r²SCAN predicts that K₂BO₂(OH) in Pnma has a principal component of the electric field gradient at the hydrogen site of 2.35 ×10²¹ V/m², an asymmetry parameter of the electric field gradient at H of 0.05, an absolute value of eQV_zz/h at the hydrogen nucleus of 0.162 MHz, a highest H NQR frequency of 0.124 MHz, a principal component of the electric field gradient at the boron site of 2.51 ×10²¹ V/m² and an asymmetry parameter of the electric field gradient at B of 0.68.
r²SCAN predicts that Ho4RhIn in F-43m has a principal component of the electric field gradient at the rhodium site of 10.6 ×10²¹ V/m², an asymmetry parameter of the electric field gradient at Rh of 0.00, a principal component of the electric field gradient at the indium site of 10.8 ×10²¹ V/m², an asymmetry parameter of the electric field gradient at In of 0.00, an absolute value of eQV_zz/h at the indium nucleus of 202 MHz and a highest In NQR frequency of 33.6 MHz.